Computed values

orthorhombic Y3Cu2Ga9 in No. 71, temperature: 300 by PET-OMAD, anharmonic (SCPH), on a structure that the potential relaxed and DFT didn't → MLIP-based SCPH lowest static phonon frequency of the superlattice at 300 K 28 cm^-1, SCPH static frequency of the lowest cell-doubling phonon at 300 K with an MLIP 43 cm^-1, anharmonicity measure σ including zero-point motion at 300 K from SCPH with a machine-learned potential 0.25, vibrational free energy F_vib at T = 300 K (SCPH, ML potential) -35.3 meV per atom, temperature above which the structure is dynamically stable by SCPH with a machine-learning interatomic potential 0.0 K, σ^A (300 K, SCPH, MLIP, no zero-point motion) 0.25